Compound; Symmetry; Case; Method; Remark; Result
In3SnGeSbAs2; R3m; (11-20) surface plane; r²SCAN; -; surface energy σ 0.57 J m-2
Au9Sn; C2/m; -; r²SCAN; -; atomic volume 18.1 Å^3/atom
amorphous Ge0.07Sb0.1Se0.83; -; -; r²SCAN+rVV10; "a learned potential made the glass; its conductivities tend to be high"; "Cahill-Pohl lower limit to the thermal conductivity at room temperature 0.24 W m-1 K-1; Cahill-Pohl minimum thermal conductivity at high temperature 0.24 W m-1 K-1; longitudinal sound speed c_L 2.08 km s⁻¹; shear wave speed 1.09 km s⁻¹"
BaCuAl2; R-3m; -; r²SCAN; -; "Ba atomic magnetic moment μ(Ba) 0.15 μ_B; Cu atomic magnetic moment μ(Cu) 0.03 μ_B; Al atomic magnetic moment μ(Al) 0.05 μ_B"
scandium oxide chloride; Pmmn; Cl_{i}, under the most favorable growth conditions for the defect; r²SCAN+rVV10 with HSE06 band edges; -; "ΔE_f(q = +1) with the Fermi energy at the VBM 0.17 eV; ΔE_f(q = 0) with the Fermi energy at the VBM 1.96 eV; ΔE_f(q = -1) with the Fermi energy at the VBM 4.07 eV"
Heusler TiCo2Sn; Fm-3m; -; r²SCAN; -; min. optical phonon freq. at Γ (imag. as negative) 210.9 cm^-1
Rb3CeHo2S6; C2/m; -; HSE06; 4f levels left out; theoretical smallest direct band-gap energy E_g,dir 2.94 eV
Cd2TeSe; R3m; -; HSE06+D3; -; formation energy -0.56 eV per atom
TaP3; Imm2; -; r²SCAN; -; "CIELAB lightness L* 70; CIELAB a* 2; b* value -6; CIELAB chroma 6"
RePd2PtO6; Cmmm; -; r²SCAN; -; min. optical phonon freq. at Γ (imag. as negative) 40.94 cm^-1
Sc2SbS; R3m; -; r²SCAN; -; "scandium 3d occupation number per atom 1.9; occupied Sc 3d band centre relative to E_F -2.47 eV; antimony 5s occupation number per atom 1.6; occupied Sb 5s band centre relative to E_F -9.35 eV; antimony 5p occupation number per atom 3.9; occupied Sb 5p band centre relative to E_F -2.42 eV"
Ca3In2Al; P4/mmm; -; PET-MAD-S 1.6 (machine-learned potential); -; "C44 42.08 GPa; Voigt-Reuss-Hill Poisson ratio ν_VRH 0.238"